When MnAs$_{2}$O$_{6}$ in P$\bar{3}$1m, No. 162 is calculated with r2SCAN+U, the bulk modulus is 153 GPa.

When HfMgB$_{4}$ in P6/mmm, No. 191 (superlattice with 1/1 periodicity) is calculated with DFT-PBEsol, the bulk modulus is 188 GPa.

We ran DFT-r2SCAN on CaB4S7 in Pmn21 and found that its bulk modulus is 59 GPa.

We ran DFT-r2SCAN on ZnAl$_{5}$ in P4/mmm, No. 123 and found that its bulk modulus is 92 GPa.

We ran DFT-r2SCAN on MgScHf in I4mm, No. 107 and found that its bulk modulus is 66 GPa.

We ran DFT-r2SCAN on Sn$_{2}$Te$_{3}$O$_{8}$ in Cmcm, No. 63 and found that its bulk modulus is 27 GPa.

When Ba$_{2}$SrB$_{6}$O$_{12}$ in R$\bar{3}$c, No. 167 is calculated with DFT-r2SCAN, the bulk modulus is 50 GPa.

We ran PET-OMAD-S (machine-learned potential) on In$_{6}$N$_{2}$AsPSb$_{2}$ in Cm, No. 8 and found that its bulk modulus is 59 GPa.

When Sc2MnPtC in P4/mmm is calculated with DFT-r2SCAN, the bulk modulus is 133 GPa.

We ran DFT-r2SCAN on Ni6PtSb in Fm-3m and found that its bulk modulus is 196 GPa.

When Sm2MgGe2 in P4/mbm is calculated with DFT-r2SCAN, the bulk modulus is 75 GPa.

When TiMo$_{2}$ in P4/nmm, No. 129 is calculated with DFT-PBEsol, the bulk modulus is 202 GPa.

When Ba$_{4}$PtP in P2/m, No. 10 is calculated with DFT-HSE06, the bulk modulus is 14 GPa.

When Sc$_{3}$RhCu$_{2}$ in P$\bar{3}$m1, No. 164 is calculated with DFT-r2SCAN, the bulk modulus is 111 GPa.

We ran DFT-PBEsol on Nb$_{4}$V$_{3}$Mn$_{11}$ in P$\bar{3}$m1, No. 164 and found that its bulk modulus is 248 GPa.

When V2WRu in Fm-3m is calculated with DFT-r2SCAN, the bulk modulus is 269 GPa.

We ran r2SCAN+rVV10 on BiSe$_{2}$ in C2/m, No. 12 and found that its bulk modulus is 32 GPa.

We ran DFT-r2SCAN on ordered Sr$_{0.5}$Ca$_{0.5}$LaIn$_{2}$ in R$\bar{3}$m, No. 166 and found that its bulk modulus is 43 GPa.

When K$_{2}$NaInSb$_{2}$ in Cmce, No. 64 is calculated with r2SCAN+rVV10, the bulk modulus is 23 GPa.

When ScPdAs in F$\bar{4}$3m, No. 216 is calculated with PET-OMat-S (machine-learned potential), the bulk modulus is 98 GPa.

We ran PET-OMat-S (machine-learned potential) on Co$_{2}$TaSi$_{2}$ in I4/mmm, No. 139 and found that its bulk modulus is 206 GPa.

We ran DFT-HSE06 on BaSrZn2In2 in P-3m1 and found that its bulk modulus is 34 GPa.

We ran r2SCAN+U on double perovskite Ca$_{2}$FeWO$_{6}$ and found that its bulk modulus is 151 GPa.

When NiSn$_{4}$ in P3$_{1}$21, No. 152 is calculated with DFT-r2SCAN, the bulk modulus is 67 GPa.